DFT results

We ran r2SCAN+rVV10 on Bi3ClO4 [C2/c, monoclinic] and found that its bulk modulus is 44 GPa. We ran HSE06 hybrid DFT on CsTe3YZn [Cmcm, orthorhombic] and found that its theoretical least direct gap is 2.20 eV, its density is 4.99 g/cm³ and its energy above competing phases is -21 meV/atom. Experiment gives it a density of 5.229 g/cm³ (orthorhombic, 153 K, X-ray density). We ran rev-vdW-DF2 on CsNaTe [P4/nmm, tetragonal] and found that its volume is 39.7 Å³/atom. When ordered AlAs0.75P0.25 [P-43m, cubic] is calculated with GGA-PBEsol (remark: doubtful), the mean electronic relative permittivity is 9.226, the mean lattice thermal conductivity at 300 K is 48.84 W/(m K), the mean lattice thermal conductivity at 300 K with a single isotope of each element is 48.84 W/(m K) and the long-wavelength refractive index (mean over directions) is 3.038. When O4PbSi [Pmn21, orthorhombic] is calculated with PW91, the theoretical band gap is 0.53 eV. When KNaSO4 [P3m1] is calculated with HSE06 hybrid DFT, the theoretical band gap is 7.12 eV. When rocksalt PbSe is calculated with GGA-PBEsol, the lattice constant a is 6.101 Å, the density is 8.371 g/cm³, the mean distance to the nearest neighbour is 3.050 Å and the mean distance from Se to its 6 nearest neighbours is 3.050 Å. Experiment gives it a = 6.13 Å (cubic) and a density of 8.1 g/cm³ (300 K). When CaNi2 [Fd-3m] (on the lattice of CaPd2) is calculated with r2SCAN meta-GGA, the density of states within about 0.2 eV of the Fermi level is 0.920 states/eV per atom, the spin polarisation near the Fermi level is -49.13 % and the largest spin moment on one atom is 0.394 μB.